Simulation summary

- AlGa3N2P2 in Cm: SCAN (remark: doubtful: it includes the strain energy of another functional's geometry) E_f -0.47 eV atom⁻¹
- C6H12Cl2GeSe2 in Cmc21, electrons: r²SCAN + SOC thermopower at 300 K for a doping level of 1e+18 cm⁻³ -619 μV K⁻¹, thermopower at 300 K for a doping level of 1e+19 cm⁻³ -422 μV K⁻¹, thermopower at 300 K for a doping level of 1e+20 cm⁻³ -231 μV K⁻¹, thermopower at 300 K for a doping level of 1e+21 cm⁻³ -66 μV K⁻¹
- Ba3MgO9Rh2 in P6_3/mmc: r2SCAN (remark: may be too low, without LO-TO splitting) phonon cutoff frequency 727 cm⁻¹
- Br6Na2SnSr in R3: MACE-MPA-0 (machine-learned potential) (remark: without LO-TO splitting) highest Γ-point phonon frequency 148 cm⁻¹